We ran DFT (r2SCAN) on the a-Al2O3–largely disordered Sc3Ir interface, with 2 interfacial O atoms per nm² (remark: a learned potential made the glass; this method failed its lab check) and found that its effective work function is 3.606 eV.

When a neutral Rb vacancy (V_Rb) (17-fold site) in AsHRb2Zn [P21/m] (30-atom cell) is calculated with DFT (r2SCAN) (remark: doubtful: a label or description may not fit the structure that was computed), the mean outward shift of the defect site's first shell of neighbours is 0.154 Å.

We ran r2SCAN+U on the (010) surface of Bi2Fe2Ga2O9 [Pbam] (ending in Bi over 2 O and Ga) and found that its filled surface states above valence top is 0.25 eV and its tensile surface stress averaged over directions is 1.1 N/m.

When LiMn4N4 [I4/m] (u: 5.8, double counting: following, bands: r2scan, kelvin: 600) is calculated with r2SCAN+DMFT at 600 K with U = 5.8 eV, the magnetic ions' share of the states at the poorer edge of the gap by DMFT, taken as 0 if there is no gap or a wide band sets it is 0.00 %.

When a (001)-oriented surface of CuTe8V4 [F-43m] (5.4 Å film) is calculated with PBEsol+DMFT, the largest lasting moment of a d shell in the paramagnet is 1.502 μB, the largest instantaneous moment of a d shell is 2.323 μB and the mass enhancement of the quasiparticles is 2.479.

When PtSe2Zr6 [P-62m] is calculated with DFT (r2SCAN) (remark: metallic, and in good metals electrons carry most of the heat), the bulk over shear modulus is 2.07, the longitudinal sound speed is 5.11 km/s, the transverse sound speed is 2.77 km/s, the mean sound speed is 3.09 km/s, the Debye temperature is 338 K and the minimum lattice thermal conductivity is 0.80 W/(m K).

When VOF [P21] (at 600 K) is calculated with r2SCAN+U, the lattice thermal conductivity within one 100 nm grain (a) is 4.3 W/(m K), the lattice thermal conductivity within one 100 nm grain (b) is 4.7 W/(m K) and the lattice thermal conductivity within one 100 nm grain (c) is 7.0 W/(m K).

When MoNb5Sb2 [P-4m2] is calculated with DFT (r2SCAN), the absorption of a small sphere in water (400 to 700 nm) is 9.4 μm²/μm³ and the absorption of a small sphere in water (700 to 1350 nm) is 3.3 μm²/μm³.

We ran DFT (r2SCAN) on GaPd2Pt [P4/mbm] and found that its plasma frequency is 4.38 eV, its rms Fermi velocity is 4.13 ×10⁵ m/s, its resistivity times mean free path is 11.7 ×10⁻¹⁶ Ω m², its lowest plasma frequency is 4.36 eV, its highest plasma frequency is 4.40 eV and its resistivity times mean free path along best axis is 11.6 ×10⁻¹⁶ Ω m².

When HfSc3Zn2 [P4/mmm] is calculated with DFT (r2SCAN), the bulk modulus is 82 GPa.

We ran DFT (r2SCAN) on GeNi2SiY [I4mm] and found that its colour CIELAB (L*) is 68, its colour CIELAB (a*) is 4, its colour CIELAB (b*) is -1 and its colour CIELAB (C*) is 4.

When CsRbHCl [R3m] (-0.8% biaxial strain in the (0001) plane) is calculated with MS-PBEl, the volume is 37.7 Å³ per atom.